DFT results

| Crystal | Symmetry | System | Theory | Remark | Result | measured |
|---|---|---|---|---|---|---|
| cubic perovskite KMnF3 | - | - | optB86b-vdW | - | spin moment of Mn 4.12 μB | ordered moment 5 μB (perovskite, for Mn) |
| MoSb3C8N8H20F24 | P1, triclinic | - | r2SCAN+rVV10 | - | bulk modulus 19 GPa | - |
| Hf2ZrSn2Se10 | P-3m1, trigonal | +2% biaxial strain in the (0001) plane | rev-vdW-DF2 | - | volume 26 Å³ per atom | - |
| K3Y2UTe6 | C2/m, monoclinic | - | r2SCAN+rVV10 | - | electron density of states mass 0.82 m_e; effective density of conduction states at 300 K 1.9e+19 per cm³; distance to the next conduction band of its spin 0.23 eV; distance to the conduction bottom of the other spin 0.15 eV; hole mass 9.6 m_e; hole density of states mass 7.1 m_e | - |
| NaLiBeS2 | Ima2, orthorhombic | - | DFT (r2SCAN) | - | formation energy -1.3 eV per atom | - |
| Ho2Te4O11 | C2/c, monoclinic | - | DFT (r2SCAN) | - | static dielectric constant 22 | - |
| Zr6C5N | C2/m, monoclinic | - | DFT (r2SCAN) | - | phonon-limited resistivity at 300 K along the best direction in r2SCAN 15.65 μΩ cm | - |
| Zr5Zn2Sb | I4/mcm, tetragonal | 121Sb Mössbauer spectrum | DFT (r2SCAN) | - | isomer shift against InSb (Sb) 2.39 mm/s; quadrupole coupling (Sb) -2.11 mm/s; field gradient Vzz (Sb) 4.82 ×10²¹ V/m²; field gradient's asymmetry (Sb) 0.00 | - |
| Rh2CuTe | I4/mmm | - | DFT (r2SCAN) | - | bulk modulus 180 GPa | - |
| ordered InAs0.25P0.75 | P-43m, cubic | - | r2SCAN+rVV10 | - | density 4.98 g/cm³; energy above competing phases 4 meV/atom; cohesive energy 3.39 eV/atom | - |
| Pd5Bi4 | C2/m, monoclinic | - | DFT (r2SCAN) | - | permittivity at 633 nm (ε1) -6.9; permittivity at 633 nm (ε2) 25 | - |
| amorphous In59Zn41 oxide | - | - | r2SCAN+rVV10 | a learned potential made the glass | density 6.395 g/cm³; Young's modulus 98.844 GPa; mean coordination of the cations 5.000; mean bond length 2.099 Å; formation energy -1.675 eV/atom | - |
| SrLa2Rh4Ge3 | P-4m2 | - | DFT (r2SCAN) | - | formation energy -0.8 eV per atom | - |
| VPd3/ZnO(000-1) metal-semiconductor junction | - | - | r2SCAN with HSE06 band edges | this method failed its lab check | electron barrier 0.36 eV; hole barrier 2.14 eV | - |
| NaBe2GaF8 | C2/m, monoclinic | - | DFT (r2SCAN) | - | field gradient Vzz (Na) -1.83 ×10²¹ V/m²; field gradient's asymmetry (Na) 0.26; quadrupole coupling size (Na) 4.59 MHz; highest NQR line (Na) 2.32 MHz; field gradient Vzz (Be) -0.48 ×10²¹ V/m²; field gradient's asymmetry (Be) 0.12 | - |
| ordered Ba0.5Sr0.5Cu | P4/mmm, tetragonal | - | hybrid DFT (HSE06) | doubtful: it includes the strain energy of another functional's geometry | formation energy 0.1 eV per atom | - |
| Pt2Cu3Zn8 | C2/m | - | DFT (r2SCAN) | - | plasma frequency 5.07 eV; rms Fermi velocity 7.01 ×10⁵ m/s; resistivity times mean free path 14.3 ×10⁻¹⁶ Ω m²; lowest plasma frequency 4.81 eV; highest plasma frequency 5.23 eV; resistivity times mean free path along best axis 13.5 ×10⁻¹⁶ Ω m² | - |
| ZrNiSi2 | Cmcm | Al substituting for Ni, 1 in 8 | DFT (r2SCAN) | - | density of states within about 0.4 eV of the Fermi level 0.318 states/eV per atom | - |
| YZn10Al2 | Fmmm, orthorhombic | - | DFT (r2SCAN) | - | states at the Fermi level 0.22 per eV per atom | - |
| Ag5NpBr12 | P-1, triclinic | - | r2SCAN+rVV10 | - | energy above hull 5 meV/atom; cohesive energy 2.84 eV/atom; density 5.63 g/cm³ | - |
| MnZrS3 | P2_1/m, monoclinic | at 600 K | DFT (r2SCAN) | - | lattice thermal conductivity (a) 1.4 W/(m K); lattice thermal conductivity (b) 2.5 W/(m K); lattice thermal conductivity (c) 2.2 W/(m K) | - |
| Mg3ZnO4 | Pm | - | MACE-MPA-0 (machine-learned potential) | - | volume 12 Å³ per atom | - |
| Cs3RbOs2O8 | P-3m1 | - | hybrid DFT (HSE06) | - | calculated least direct gap 2.55 eV | - |
| URh2Zn20 | Fd-3m, cubic | - | DFT (r2SCAN) | - | magnetisation 0.088 T; spin polarisation at Fermi level 21 % | - |